formula & symmetry & case & functional & result \\
\hline
PbCdO3 & Pnma & - & r2SCAN & shear modulus 51.9 GPa; modulus of elasticity 139 GPa; Poisson's ratio 0.34; D$_{calc}$ 9.13 g cm⁻³; hydrostatic bulk modulus 145 GPa; elastic anisotropy (universal index) 0.09 \\
Zr8N5 & P-4m2 & - & r2SCAN & stiffness coefficient c$_{11}$ 297 GPa; stiffness coefficient c$_{12}$ 189 GPa; stiffness coefficient c$_{13}$ 115 GPa; stiffness coefficient c$_{33}$ 308 GPa; stiffness coefficient c$_{44}$ 113 GPa; stiffness coefficient c$_{66}$ 63.3 GPa \\
ZrPt & Cmcm & - & BLYP & lattice parameter along the a axis 3.553 Å; length of lattice vector b 10.568 Å; cell parameter along the c axis 4.319 Å \\
Br1 I1 O1 Sr2 & Ima2, #46 & +1.5% biaxial strain in the (100) plane, other dimensions held & r2SCAN & softest optical mode frequency at q = 0 (negative if unstable) 32.03 1/cm; ε$_∞$ (isotropic average) 3.324; polarization-averaged long-wavelength refractive index 1.823 \\